Within PET-OMat-S (machine-learned potential), Ti$_8$NbVCo$_2$ (space group I4/mmm) (remark: doubtful: it relaxed to a cell whose proportions differ from the given one's by over 8%) is found to have a bulk modulus of 123 GPa. YScAu$_2$Ga$_2$ (space group P$\bar{3}$m1) was studied in r2SCAN, where its states at Fermi level with spin-orbit coupling equals 0.34 per eV per atom. K$_3$Ho$_2$YSe$_6$ (space group C2/m) was studied in r2SCAN+rVV10, where its formation energy equals -2.1 eV/atom. Within r2SCAN with HSE06 band edges, interstitial S in Ta2Ni3S8 (space group Pbam) is found to have a transition level above valence band (+2/0) of 0.46 eV and a transition level below conduction band (+2/0) of 0.63 eV. BaPdPtGa2 (space group P4/nmm) was studied in r2SCAN, where its shear modulus equals 18.0 GPa, its Young's modulus equals 50.6 GPa, its Poisson ratio equals 0.40, its density equals 9.12 g/cm³, its hydrostatic bulk modulus equals 85.8 GPa and its universal anisotropy index equals 2.7. C12H20AuN3Se (space group P-1, #2) was studied in r2SCAN+rVV10, where its field gradient Vzz (Se) equals 55.7 ×10²¹ V/m² and its field gradient's asymmetry (Se) equals 0.57. Pd$_2$Ag$_5$Au$_5$ (space group C2/m) was studied in r2SCAN, where its unscreened plasma energy of free electrons equals 6.43 eV, its least unscreened plasma energy over polarisations equals 6.00 eV, its plasmonic quality −ε1/ε2 at 633 nm equals 1.0, its sunlight absorbed by an opaque piece equals 27 %, its daylight through a 10 nm film equals 38 % and its width of hyperbolic range equals 0.00 eV. La21Mo8C12Bi7 (space group Fm-3m) was studied in r2SCAN, where its net magnetic moment equals 0.0 μB/atom.